When monoclinic BaHI₂ (space group C2/m) is calculated with r2SCAN+rVV10, the hole mass (at 12° from the normal to the bc plane) is 0.73 m_e, the hole mass (along b) is 1.5 m_e and the hole mass (at 12° from c) is 3.1 m_e. We ran r²SCAN on tetragonal Ta₂SrTl₂O₇ (space group I4/mmm) and found that its hole mass (in the ab plane) is 1.0 m_e and its hole mass (along c) is 9.9 m_e. When triclinic C₁₇H₁₃FN₂OS (space group P1̄) is calculated with r2SCAN+rVV10, the hole mass (at 11° from the normal to the ac plane) is 1.8 m_e, the hole mass (at 10° from c) is 8.8 m_e and the hole mass (at 24° from a) is 20 m_e. When trigonal Mn₂Li₁₄Se₉ (space group P3̄) is calculated with r²SCAN, the hole mass (in the ab plane) is 4.2 m_e and the hole mass (along c) is 1.2 m_e. We ran r²SCAN on monoclinic AuPtF₆ (space group C2/c) and found that its hole mass (at 2° from [10−1]) is 1.5 m_e, its hole mass (at 4° from [101]) is 9.5 m_e and its hole mass (along b) is 18 m_e. When rhombohedral OsLi₄H₆ (space group R3̄c) is calculated with r²SCAN, the hole mass (in the ab plane) is 6.2 m_e and the hole mass (along c) is 6.6 m_e. We ran r2SCAN+rVV10 on trigonal SrTlRbCl₆ (space group P3̄1c) and found that its hole mass (in the ab plane) is 30 m_e and its hole mass (along c) is 8.8 m_e. When Tl2(HF2)2F (space group P-1) is calculated with r²SCAN, the hole mass (at 24° from [011]) is 2.7 m_e, the hole mass (at 23° from a) is 7.5 m_e and the hole mass (at 19° from [11−1]) is 11 m_e. When rhombohedral ordered Cd₀.₈Zn₀.₂F₂ (space group R3̄m) is calculated with r²SCAN, the hole mass (in the ab plane) is 6.6 m_e. When CoV(PO4)2 (space group P21/m) is calculated with r2SCAN+U, the hole mass (along b) is 2.4 m_e, the hole mass (along a) is 4.2 m_e and the hole mass (normal to the ab plane) is 22 m_e. When tetragonal GaMnNa₂S₄ (space group I4̄) is calculated with r²SCAN, the hole mass (in the ab plane) is 1.8 m_e and the hole mass (along c) is 2.7 m_e. We ran r2SCAN+rVV10 on GeO2N (space group P2/m) and found that its hole mass (at 2° from a) is 2.2 m_e, its hole mass (along b) is 2.4 m_e and its hole mass (at 2° from the normal to the ab plane) is 24 m_e.